Simulation summary

| Compound | Symmetry | Case | Theory | Remark | Result | measured |
|---|---|---|---|---|---|---|
| BiAsSe3 | P2_1/m, #11 | vacant Se site, site 2e at 0.58 0.25 0.37, in the growth that favours it most | r²SCAN+rVV10 with HSE06 band edges | further charges may be stable; By its imaginary polar vibration the perfect crystal would distort at 0 K, and these numbers are for the undistorted form | formation energy with Fermi level at valence band top (charge +2) -0.33 eV; formation energy with Fermi level at valence band top (charge 0) 0.56 eV | - |
| PtS2Cl6 | P-1, #2 | - | r²SCAN + spin-orbit coupling | - | valence spin splitting 0.00 meV; valence spin splitting coefficient α 0.00 eV Å; conduction spin splitting 0.00 meV; conduction spin splitting coefficient α 0.00 eV Å | - |
| BiLiO3 | Pccn, #56 | - | r²SCAN | - | energy above hull 0.0 meV/atom; cohesive energy 3.82 eV/atom; density 7.46 g/cm³; formation energy with spin-orbit coupling -1.248 eV/atom | - |
| Ta3NaO8 | Ibam, #72 | antisite Na on the Ta sublattice, site 8j at 0.24 0.26 0 | HSE | - | transition level above valence band (+1/-1) 1.70 eV; transition level below conduction band (+1/-1) 2.53 eV | - |
| melt-quenched amorphous Al0.82Y0.18O1.5 | - | - | r²SCAN+rVV10 | a learned potential made the glass | electronic dielectric constant 2.99; static dielectric constant 9.99 | - |
| BaF3 | Pmmn | - | r²SCAN shifted to the HSE06 gap | - | refractive index at long wavelengths 1.62; electronic permittivity 2.63; refractive index at 589 nm 1.66; birefringence at long wavelengths 0.378; birefringence at 589 nm 0.450; Abbe number 20 | - |
| Ni3V2O8 | Cmce | - | BLYP | - | formation energy -1.75 eV per atom | - |
| Ga2TiMg5 | C222, #21 | - | MACE-MPA-0 (machine-learned potential) | - | bulk modulus 52 GPa | - |
| zincblende GaAs | - | complex of a Te substitutional on As and a C substitutional on As | HSE | - | binding energy (positive if they attract) (C_As(-1) + Te_As(+1) → C_As–Te_As(0)) 0.35 eV | - |
| Cu2Pd4La3 | C2/m, #12 | - | r²SCAN | - | reflectance (450 nm) 50 %; reflectance (550 nm) 50 %; reflectance (633 nm) 44 %; reflectance (650 nm) 43 % | - |
| TiSc2Na3S6 | C2/m, #12 | - | r²SCAN | - | computed least direct gap 0.50 eV | - |
| SrPdF5 | C2/c | - | r²SCAN and HSE06 | - | highest polar longitudinal frequency 655 cm-1 | - |
| Ag2AuPt3Pd4La2 | Pm, #6 | - | PET-MAD-S 1.6 (machine-learned potential) | - | formation energy -0.67 eV per atom | - |
| InTh2 | I4/mcm, #140 | - | r²SCAN | - | interband ε2 (3 eV) 8.9; interband ε2 (5 eV) 5.2 | - |
| Al5Au2Sr | Immm, #71 | - | r²SCAN | - | states at Fermi level with spin-orbit coupling 0.26 per eV per atom | - |
| BiHfMg14 | P-6m2, #187 | - | r²SCAN | - | plasma frequency 3.61 eV; rms Fermi velocity 4.66 ×10⁵ m/s; resistivity times mean free path 19.9 ×10⁻¹⁶ Ω m²; lowest plasma frequency 2.94 eV; highest plasma frequency 3.90 eV; resistivity times mean free path along best axis 17.4 ×10⁻¹⁶ Ω m² | - |
| amorphous Be0.5Hf0.5O0.91N0.39 on GaN | - | - | r²SCAN with hybrid band edges | a learned potential made the glass; this method failed a lab check: barrier for electrons | electron barrier 1.538 eV | - |
| SnZr2P | R3m, #160 | - | r²SCAN | - | nearest neighbours (Zr–P) 2.56 Å; nearest neighbours (Zr–Sn) 3.05 Å | - |
| 4H-SiC | P63mc | O on C's site next to Si on C's site | r²SCAN | - | transition level above valence band (+2/0) 1.19 eV | - |
| HfBaN2 | P4/nmm, #129 | vacant Hf site | r²SCAN with HSE06 band edges | - | transition level above valence band (0/-3) 1.08 eV; transition level below conduction band (0/-3) 1.21 eV | - |
| AlMnRh2 | P4/mmm, #123 | - | r²SCAN | - | resistivity times mean free path along worst axis 14.9 ×10⁻¹⁶ Ω m²; spin polarisation of current 2 % | - |
| Gd3RuO7 | Cmc21 | - | r²SCAN | - | thermal expansion at 300 K (a) 8.6 ppm/K; thermal expansion at 300 K (b) -13.6 ppm/K; thermal expansion at 300 K (c) 13.4 ppm/K | - |
| Pd9FeTi2 | P4/mmm, #123 | - | HSE | - | magnetic moment 0.39 μB per atom | - |
| AlZnPdTi | F-43m, #216 | - | HSE | - | lowest optical phonon at the zone centre (negative if imaginary) 118.2 cm⁻¹ | - |
| In3Hf12Mg | P4/mmm, #123 | - | r²SCAN | - | volume 21.5 Å³ per atom | - |
| La4Ru2Ag5 | P2/m | - | r²SCAN | - | states at the Fermi level per eV per atom of its element (La 5d) 0.65; states at the Fermi level per eV per atom of its element (La 4f) 0.064; states at the Fermi level per eV per atom of its element (Ru 4d) 0.57; states at the Fermi level per eV per atom of its element (Ag 4d) 0.041 | - |
| InNaK2As2 | C2/c, #15 | P substitutional on As, 1 in 8 | r²SCAN+D3(BJ) | - | computed widest gap near the Fermi level 1.181 eV; computed gap between filled and empty levels 1.181 eV | - |
| GeSb3 | R-3m, #166 | - | HSE | - | formation energy 0.11 eV per atom | - |
| RhVTa2 | P4_2/mmc, #131 | Sc substitutional on Ta, 1 in 16 | r²SCAN | - | density of states within about 0.4 eV of the Fermi level 0.756 states/eV per atom | - |
| AlZn4Hf5 | P4/mmm, #123 | - | HSE12s+SOC | doubtful | density of states within about 0.2 eV of the Fermi level 0.327 states/eV per atom | - |
| hexagonal ZnS | - | - | B3LYP | of the electrons alone, at long wavelengths | refractive index 2.27; birefringence 0.0209 | ZnS (phase not stated): refractive index = 2.4 (Ag-activated); ZnS (wurtzite, P63mc): size of the birefringence = 0.004 (single crystal, at 1400 nm) |
| melt-quenched amorphous silicon-carbon-hydrogen (29 at.% Si, 38 at.% C and 33 at.% H, ρ = 2.379 g/cm³) | - | - | r²SCAN+rVV10 | a learned potential made the glass | Cahill-Pohl minimum thermal conductivity at 300 K 1.7 W/(m K); Cahill-Pohl minimum thermal conductivity at high temperature 2.7 W/(m K); longitudinal speed of sound 9.55 km/s; transverse speed of sound 5.73 km/s | - |